Simulation summary

Pt2CuAl (No. 123), Si_Al defect, Si doping level: 12.5% | r2SCAN (remark: doubtful: the k-mesh, or the interpolation on it, may be too coarse) | DOS within ~0.4 eV of E_F 0.206 states/eV per atom
RbAu (110)/RbHgF3 (110) | r2SCAN+rVV10 | work of interfacial separation 1.70 J/m² | shortest nearest-neighbour distance across the interface 2.59 Å | interfacial dipole -2.07 eV
SrGe2O5 (No. 2), absolute temperature 300 K | r2SCAN | cutoff frequency for 50% of the phonon heat transport in 100 nm grains 87 1/cm | cutoff frequency for 90% of the phonon heat transport in 100 nm grains 312 1/cm
Hf3Pd2Zn3 (P-62m) | r2SCAN | L* value 80 | CIE a* 4 | b* value 3 | CIE 1976 a,b chroma 5
amorphous Sc0.6Si0.4O1.46N0.16 on GaN | dielectric-dependent PBE0 (remark: a learned potential made the glass) | theoretical insulator band gap 6.25 eV
Na3Np4O12 (No. 148) | r2SCAN+U | magnetic moment per atom 0.00 μB/atom
Ga2AlSb3 (No. 186), Va_Sb[0] defect (next to 3 Al and 1 Ga), relative to the pure elements, supercell of 36 atoms | PBEsol (remark: doubtful: this method may have relaxed the cell to another structure than the given one) | E_form 3.06 eV
Ba4Nd2Cu2O9 (P-4n2) | HSE06 (remark: 4f moments left out) | largest unsigned sphere-projected magnetic moment among copper sites 0.66 Bohr magnetons
a-Si26.5Zn10.3O63.2 | r2SCAN+rVV10 (remark: a learned potential made the glass) | mass density 2.83 g cm⁻³
KGdBeF6 (No. 11) | r2SCAN | Curie-Weiss temperature θ_CW -0.28 K
AuRuF7 (No. 2) | r2SCAN+rVV10 | magnetic moment per atom 0.00 μB/atom
Ca2Ag2SeTeF2 (No. 99) | HSE06 | theoretical lowest direct band-gap energy E_dir 1.804 eV